At the r²SCAN level, ThMnRh2 (space group Fm-3m) shows a current spin polarization of -4 %, an ωp,min over all directions of 4.39 eV, a largest plasma energy ħω_p along any direction of 4.39 eV, a ρλ of 14.4 10⁻¹⁶ Ω m², a minimum ρλ over the transport axes of 14.4 10⁻¹⁶ Ω m² and a resistivity scaling figure of merit ρ0 × λ (worst axis) of 14.4 10⁻¹⁶ Ω m².
At the r²SCAN level, tetragonal Fe5HV3 (space group P4/mmm) shows a current spin polarization of -3 %, an ωp,min over all directions of 2.31 eV, a largest plasma energy ħω_p along any direction of 4.09 eV, a ρλ of 13.0 10⁻¹⁶ Ω m², a minimum ρλ over the transport axes of 10.1 10⁻¹⁶ Ω m² and a resistivity scaling figure of merit ρ0 × λ (worst axis) of 30.6 10⁻¹⁶ Ω m².